DFT results

Ca2 Co1 O4 (Pnma) was studied in r2SCAN+U, where its magnetic moment equals 0.00 μB/formula unit.
Within r²SCAN, Hf1 Mo1 N1 (P4/nmm) is found to have a magnetic moment of 0.00 μB/formula unit.
Within PBEsol, Co2 Cu3 (R-3m) (remark: other calculations of this phase find no net moment) is found to have a magnetic moment of 3.14 μB/formula unit.
Hg4Sc2O5 (C2/m) was studied in r²SCAN, where its magnetic moment equals 0.00 μB/formula unit.
Co2 Fe1 (P4/mmm) was studied in r²SCAN, where its magnetic moment equals 6.62 μB/formula unit.
Within LDA, AgFeNiAl (F-43m) (remark: another spin order may be lower) is found to have a magnetic moment of 3.01 μB/formula unit.
Ag23 As7 Hg1 O32 S1 (P1) was studied in HSE06, where its magnetic moment equals 0.00 μB/formula unit.
Within r²SCAN, Hf9W4As (P63/mmc) is found to have a magnetic moment of 0.00 μB/formula unit.
Within r²SCAN, As1 Sb2 Se2 (C2/m) is found to have a magnetic moment of 0.00 μB/formula unit.
Within rev-vdW-DF2, Pt1 S2 Se2 V1 (Pm) (remark: another spin order may be lower) is found to have a magnetic moment of 0.96 μB/formula unit.
Within HSEsol, B1 MgSe is found to have a magnetic moment of 0.00 μB/formula unit.
Within r2SCAN+rVV10, Au1 Rh2 S4 (P2/m) (remark: the magnetic order is undecided) is found to have a magnetic moment of 0.00 μB/formula unit.
Ba1 Ca1 Si1 (Pnma) was studied in LAK, where its magnetic moment equals 0.00 μB/formula unit.
Within r2SCANh, Ga1 In5 Lu6 O18 (Cm) is found to have a magnetic moment of 0.00 μB/formula unit.
As1 Cd1 Te3 Tl1 (P3m1) was studied in r²SCAN, where its magnetic moment equals 0.00 μB/formula unit.
Within r2SCAN+U, MnB2O4 (P21/c) is found to have a magnetic moment of 0.00 μB/formula unit.
Within PBEsol, Bi2 O2 Se1 (I4/mmm) is found to have a magnetic moment of 0.00 μB/formula unit.
Within r²SCAN, SrMo2O6 (Fm-3m) is found to have a magnetic moment of 0.00 μB/formula unit.
TmSeO3Cl (Pnma) was studied in HISS (remark: other calculations of this phase find no net moment), where its magnetic moment equals 2.00 μB/formula unit.
Within r²SCAN, Co1 Hf5 Sb2 (I4/mcm) is found to have a magnetic moment of 2.2 μB/formula unit.
Ni2 O5 Sr2 (P4/mmm) was studied in LAK (remark: another spin order may be lower), where its magnetic moment equals 3.34 μB/formula unit.
Cs1 Fe1 O7 Se2 (R32) was studied in r2SCAN+U, where its magnetic moment equals 0.00 μB/formula unit.
Within r²SCAN, Sr2BiAlO6 (P21/c) is found to have a magnetic moment of 0.00 μB/formula unit.
Co2 Ni1 Ru1 (R3m) was studied in r²SCAN (remark: another spin order may be lower), where its magnetic moment equals 5.17 μB/formula unit.
CuSO4 (P-1) was studied in r2SCAN+U+rVV10, where its magnetic moment equals 0.00 μB/formula unit.
Co3 Rh2 Ru2 (R3m) was studied in vdW-DF2 (remark: another spin order may be lower), where its magnetic moment equals 5.33 μB/formula unit.
Within r2SCAN+U, Mn2VSbO6 (R-3) (remark: the magnetic order is undecided) is found to have a magnetic moment of 0.00 μB/formula unit.
ilmenite NiTiO3 was studied in mBJ (remark: other calculations of this phase find no net moment), where its magnetic moment equals 2.0 μB/formula unit.
O6 Pb2 Ru1 Ta1 (P4/mmm) was studied in PBEsol (remark: another spin order may be lower), where its magnetic moment equals 0.98 μB/formula unit.
Within PBEsol, L12 Ni3Mn is found to have a magnetic moment of 4.52 μB/formula unit.
Within B3LYP, O16 Sr1 Zn15 (Cm) is found to have a magnetic moment of 0.00 μB/formula unit.
Ba1 Hg2 K1 (Fm-3m) was studied in PBE, where its magnetic moment equals 0.00 μB/formula unit.